Calculated properties

According to DFT (r2SCAN), CoGa3 [P42/mnm] has a resistivity times mean free path along worst axis of 36.3 ×10⁻¹⁶ Ω m². At the DFT (r2SCAN) level, Fe5Co2 [P-1, No. 2] shows a resistivity times mean free path along worst axis of 11.6 ×10⁻¹⁶ Ω m² and a spin polarisation of current of 69 %. At the DFT (r2SCAN) level, BaSr2BiO6 [P21/c, No. 14] shows a resistivity times mean free path along worst axis of 184 ×10⁻¹⁶ Ω m² and a spin polarisation of current of -99 %. At the DFT (r2SCAN) level, ZrFe5Al7 [Imm2, No. 44] shows a resistivity times mean free path along worst axis of 26.2 ×10⁻¹⁶ Ω m² and a spin polarisation of current of 31 %.